DFT-HSE06 predicts that AgTl$_{2}$AlF$_{6}$ (Fm$\bar{3}$m) has a unit cell volume (Z = 4) of 634.2 Å³. DFT-r2SCAN predicts that YScIn$_{2}$N$_{4}$ (P$\bar{4}$2m) has a unit cell volume (Z = 1) of 127.4 Å³ and a volume per atom of 15.93 Å³. BEEF-vdW gives LaRu2SiGeN (I4mm) a unit cell volume of 205.2 Å³ and a number of formula units Z of 2. DFT-PBEsol gives Fe$_{2}$CoPd (P4/mmm) a unit cell volume (4 atoms) of 48.28 Å³.